Calculated properties

* orthorhombic AgCu2PS4 (Pmn21, no. 31), Pb substituting for Cu, 1/8 substitution: r2SCAN cell length a 7.603 angstrom, b lattice parameter 6.409 angstrom, lattice parameter c 6.390 angstrom, mean dopant-site bond length (CN = 4) 2.763 angstrom, ΔV_atom/V_atom 5.289 %
* cubic Laves phase YCo2 (Fd-3m, no. 227), (111) biaxial strain, ε = +0.8%: PBEsol cell length a 7.060 angstrom, D_calc 7.808 g/cm³, nearest-neighbor distance averaged over all atoms 2.621 angstrom, shortest Co–neighbor distance in the first coordination shell 2.482 angstrom, distance from Co to its farthest first-shell neighbor 2.510 angstrom, strain perpendicular to the (111) plane -0.871 %; vs measured: unstrained YCo2 (Laves phase, Fd-3m): a = 7.216 Å (X-ray powder diffraction)
* trigonal Mn-Fe-Ni compound Mn2FeNi9 (P-3m1, no. 164): r2SCAN cell length a 5.002 angstrom, lattice parameter c 6.124 angstrom, D_calc 8.682 g/cm³, nearest-neighbor distance averaged over all atoms 2.488 angstrom
* tetragonal CuPTe3 (P42/mnm, no. 136): r2SCAN cell length a 5.659 angstrom, lattice parameter c 17.37 angstrom, D_calc 5.699 g/cm³, nearest-neighbor distance averaged over all atoms 2.541 angstrom, shortest Te–neighbor distance in the first coordination shell 2.514 angstrom, distance from Te to its farthest first-shell neighbor 2.689 angstrom